First-principles data

formula & symmetry & system & method & remark & result & lab value \\
\hline
ML GeSe contacted by Ta(111) & - & - & r²SCAN+rVV10 & the sheet didn't stay whole & W$_{ad}$ (unrelaxed) 5.56 J/m²; WF of the contact 3.90 eV; vacuum level shift on adding the 2D layer 0.935 eV & - \\
tetragonal Sn$_2$NiFeNb$_2$ & I$\bar{4}$2d, no. 122 & - & r²SCAN & - & average longitudinal optical (LO) phonon energy 37 meV & - \\
Sn(100)/CaF$_2$(110) stack & - & - & r²SCAN+rVV10 & this method failed a lab check: a work of adhesion's change between two substrates & W$_{sep}$ 0.34 J/m²; min(W$_{sep}$, 2γ_metal) 0.34 J/m²; equilibrium wetting angle θ$_{eq}$ 115 degrees & - \\
orthorhombic La$_3$MgN & Pmmm, no. 47 & - & PET-OMat-S (machine-learned potential) & - & mean atomic volume 27.9 Å³ per atom & - \\
rhombohedral OsCrSr$_2$O$_6$ & R$\bar{3}$, no. 148 & - & r²SCAN + SOC & - & orbital contribution to the Cr magnetic moment with spins oriented along the c axis -0.023 Bohr magnetons; orbital contribution to the O magnetic moment with spins oriented along the c axis 0.007 Bohr magnetons; orbital moment per Cr atom (M ∥ a) -0.023 Bohr magnetons; orbital moment per O atom (M ∥ a) 0.007 Bohr magnetons & - \\
orthorhombic AgCeRbSe$_3$ & Cmcm, no. 63 & - & r²SCAN+rVV10 & - & principal EFG component V$_{zz}$ at the Rb site 1.42 ×10²¹ V/m²; asymmetry parameter of the electric field gradient at Rb 0.11; Rb quadrupolar coupling constant C$_Q$ (absolute value) 4.58 MHz; frequency of the uppermost Rb NQR line 2.30 MHz; principal EFG component V$_{zz}$ at the Ag site -2.67 ×10²¹ V/m²; asymmetry parameter of the electric field gradient at Ag 0.39 & - \\
CuAu-I-type PdMn & - & uniaxial strain ∥ [001]: +1% & v2-sregTM & - & density of states within about 0.4 eV of the Fermi energy 0.412 states/eV per atom; largest local magnetic moment (spin contribution) 3.908 Bohr magnetons & unstrained PdMn (CuAuI type, P4/mmm): ordered moment = 4.4 μB (for Mn, 298 K, neutron diffraction) \\
Ti3VFe8 & R3m & - & r²SCAN & - & N_3d(E$_F$) of Ti in states/(eV·Ti atom) 1.02; N_3d(E$_F$) of V in states/(eV·V atom) 1.62; N_3d(E$_F$) of Fe in states/(eV·Fe atom) 0.62 & - \\
IrBi3 & Im-3 & - & r²SCAN+rVV10 & - & principal EFG component V$_{zz}$ at the Bi site -35.7 ×10²¹ V/m²; asymmetry parameter of the electric field gradient at Bi 0.75; Bi quadrupolar coupling constant C$_Q$ (absolute value) 364 MHz; frequency of the uppermost Bi NQR line 57.8 MHz & - \\
La2Mg4CoCu & Amm2 & (100) surface, ending in half a plane of LaCo over Mg & r²SCAN & - & workfunction 2.65 eV & - \\
trigonal AlPrSi$_2$ & P$\bar{3}$m1, no. 164 & - & r²SCAN & - & L* 76; a* (CIELAB colour) 1; colour coordinate b* 2; C* 3 & - \\
V5Re4 & I4/mmm & - & r²SCAN & - & principal EFG component V$_{zz}$ at the Re site -4.38 ×10²¹ V/m²; asymmetry parameter of the electric field gradient at Re 0.07; Re quadrupolar coupling constant C$_Q$ (absolute value) 206 MHz; frequency of the uppermost Re NQR line 61.6 MHz & - \\
SrSnS2 & P21/c & holes & HSE06 + SOC & - & (S²σ/τ)_max at room temperature subject to abs(S) ≥ 100 μV/K 4.3 ×10¹⁰ W/(m K² s); (S²σ/τ)_max at T = 600 K subject to abs(S) ≥ 100 μV/K 13 ×10¹⁰ W/(m K² s) & - \\
Ce2Th3O9 & I-4m2 & - & r²SCAN+U shifted to the HSE06 gap & - & n$_{⊥c}$ (λ = 589 nm) 2.33; index of refraction for c-polarized light (589 nm) 2.32 & - \\
half-Heusler NiDySb & - & holes & r²SCAN + SOC & The undoped crystal's own electrons and holes change the coefficient by 10 μV/K or more up to 10¹⁹ per cm³ at 600 K and up to 10²⁰ at 900 K, and the second set's often at heavier doping and lower temperature too. Those values hang on the gap, and on giving electrons and holes the same relaxation time. In the DFT code and without spin-orbit coupling, HSE06 gives these bands a gap of 0.45 eV & Seebeck coefficient (1e+18 cm⁻³ doping, 900 K) 34 μV K⁻¹; Seebeck coefficient (1e+19 cm⁻³ doping, 900 K) 114 μV K⁻¹; Seebeck coefficient (1e+20 cm⁻³ doping, 900 K) 232 μV K⁻¹; Seebeck coefficient (1e+21 cm⁻³ doping, 900 K) 98 μV K⁻¹ & - \\
trigonal ordered Ba$_{1.5}$Sr$_{0.5}$BeO$_3$ & P$\bar{3}$m1, no. 164 & - & r²SCAN & - & ab-plane effective electron mass 0.68 mₑ; electron mass parallel to the c-axis 0.33 mₑ & - \\
tetragonal ZnPd$_3$Mg$_4$ & P4/mmm, no. 123 & - & r²SCAN & - & reflectance dip wavelength 570 nm; reflectivity at the dip wavelength 68 % & - \\
hexagonal Ga$_6$Ni$_4$Y & P$\bar{6}$m2, no. 187 & - & r²SCAN & - & Re(ε) at 633 nm -6.7; imaginary relative permittivity (2nk) at 633 nm 20 & - \\
rhombohedral Sn$_4$Sb$_2$Te & R$\bar{3}$m, no. 166 & - & r²SCAN & - & crystallographic density D$_x$ 6.59 g/cc; formation energy with respect to competing phases 37 meV/atom; energy of cohesion 2.94 eV/atom; DOS at the Fermi level 0.19 per eV per atom & - \\
orthorhombic InHgPdPt & Pmmm, no. 47 & - & vdW-DF-cx & doubtful: it includes the strain energy of another functional's geometry & formation energy from the elements -0.41 eV/atom & - \\
K2Mg(SeO4)2·6H2O & P21/c & - & r²SCAN & - & incompressibility 26 GPa & - \\
trigonal OsAgCsBr$_6$ & P312, no. 149 & - & r²SCAN+rVV10 & - & principal EFG component V$_{zz}$ at the Br site 34.6 ×10²¹ V/m²; Br quadrupolar coupling constant C$_Q$ (absolute value) 258 MHz; frequency of the uppermost Br NQR line 133 MHz & - \\
monoclinic WInSr$_2$O$_6$ & P2$_1$/c, no. 14 & - & r²SCAN+U & without LO-TO splitting & ω$_{max}$(Γ) 804 cm^-1 & - \\
rhombohedral ZrAc$_3$K$_3$S$_8$ & R$\bar{3}$m, no. 166 & - & r²SCAN+rVV10 & - & principal EFG component V$_{zz}$ at the K site -1.30 ×10²¹ V/m²; asymmetry parameter of the electric field gradient at K 0.57; K quadrupolar coupling constant C$_Q$ (absolute value) 1.89 MHz; frequency of the uppermost K NQR line 0.997 MHz; principal EFG component V$_{zz}$ at the Ac site 23.1 ×10²¹ V/m²; asymmetry parameter of the electric field gradient at Ac 0.27 & - \\